r2SCAN run on Sc₃GaO₆ (space group Cmc2₁) finished: shortest Ga–O bond length = 1.82 Å, shortest Sc–O bond length = 2.05 Å
r2SCAN run on RhAsP (space group P2₁/c) finished: shortest Rh–P bond length = 2.33 Å, shortest As–P bond length = 2.35 Å
r2SCAN+rVV10 run on Na₃Pa₂NpTe₆ (space group C2/m) finished: shortest Pa–Te bond length = 3.11 Å, shortest Np–Te bond length = 3.15 Å, shortest Na–Te bond length = 3.17 Å
r2SCAN+rVV10 run on Fr2LiSbCl6 (space group Fm-3m) finished: shortest Li–Cl bond length = 2.59 Å, shortest Sb–Cl bond length = 2.65 Å, shortest Fr–Cl bond length = 3.71 Å
r2SCAN run on CaCu₃Ga₂ (space group P6/mmm) finished: shortest Cu–Ga bond length = 2.51 Å, shortest Ca–Ga bond length = 3.04 Å
r2SCAN run on SrSiF (space group R-3m) finished: shortest Sr–F bond length = 2.47 Å, first-neighbor distance r(Si–Si) = 2.49 Å
r2SCAN+U run on LaAlNpO6 (space group P-31c) finished: shortest Al–O bond length = 1.93 Å, shortest Np–O bond length = 2.06 Å, shortest La–O bond length = 2.45 Å
r2SCAN+rVV10 run on Sc₂Te₃ (space group P-31c) finished: shortest Sc–Te bond length = 2.89 Å